DFT results

Calculations on ScO in Fm-3m with DFT (r2SCAN) yield a density of 4.61 g/cm3, an E_coh of 6.55 eV/atom and a DOS at the Fermi level of 0.453 per eV per atom. Calculations on Cs6NaSbTe in P-6 with DFT (r2SCAN) yield a density of 3.23 g/cm3, a formation energy ΔEcp relative to the most competing phases of 34 meV atom⁻¹ and an E_coh of 1.74 eV/atom. With r2SCAN+U, we obtain for Li2MgF4 in Imma a density of 2.71 g/cm3. Measurements on HMnO2 (manganite, P21/c) find a density of 4.3 g/cm³ (specific gravity). With r2SCAN+U+rVV10, we obtain for HMnO2 in Cm a density of 3.98 g/cm3. Calculations on CuF6Ni in P-1 with DFT (r2SCAN) yield a density of 4.53 g/cm3, an E_coh of 3.52 eV/atom and a DOS at the Fermi level of 0.26 per eV per atom. Experimentally, SnF2 (C2/c) has a cohesive energy of 3.81 eV per atom (heats of formation). Experimentally, SnF2 (monoclinic, C2/c) has a density of 4.85 g/cm³. Calculations on beta-SnF2 in P212121 with r2SCAN+rVV10 yield a density of 5.10 g/cm3, a formation energy ΔEcp relative to the most competing phases of 8 meV atom⁻¹ and an E_coh of 4.18 eV/atom. Calculations on BiLaO8Ta2 in C2 with r2SCAN+rVV10 yield a density of 8.73 g/cm3 and an E_coh of 6.83 eV/atom. Calculations on Be2F8LiRb3 in P-3m1 with DFT (r2SCAN) yield a density of 3.62 g/cm3, a formation energy ΔEcp relative to the most competing phases of 20 meV atom⁻¹ and an E_coh of 4.62 eV/atom. Calculations on Pd3TlInSe2 in R-3m with DFT (PBE) yield a density of 8.94 g/cm3, a formation energy ΔEcp relative to the most competing phases of 55 meV atom⁻¹, an E_coh of 3.35 eV/atom and a DOS at the Fermi level of 0.45 per eV per atom. With DFT (PBEsol), we obtain for NbSi in Cmcm a density of 6.64 g/cm3 and a DOS at the Fermi level of 0.56 per eV per atom. Calculations on Cs2HgPd in Fm-3m with DFT (r2SCAN) yield a density of 6.01 g/cm3, an E_coh of 1.47 eV/atom and a DOS at the Fermi level of 0.03 per eV per atom. Calculations on Al2NiSc2Si4 in I4/mmm with DFT (r2SCAN) yield a density of 3.55 g/cm3, an E_coh of 4.54 eV/atom and a DOS at the Fermi level of 0.31 per eV per atom. With DFT (r2SCAN), we obtain for MgMo2O7 in R-3 a density of 2.87 g/cm3, a formation energy ΔEcp relative to the most competing phases of 15 meV atom⁻¹ and an E_coh of 5.59 eV/atom. Calculations on BaLiN in P42/mmc with DFT (r2SCAN) yield a density of 4.25 g/cm3, an E_coh of 3.29 eV/atom and a DOS at the Fermi level of 0.04 per eV per atom. Calculations on BiLaPd in F-43m with r2SCAN+rVV10 yield a density of 9.23 g/cm3, a formation energy ΔEcp relative to the most competing phases of -83 meV atom⁻¹ and an E_coh of 4.83 eV/atom. Calculations on LaI in P63/mmc with r2SCAN+rVV10 yield a density of 6.50 g/cm3, a formation energy ΔEcp relative to the most competing phases of 122 meV atom⁻¹, an E_coh of 4.01 eV/atom and a DOS at the Fermi level of 0.71 per eV per atom.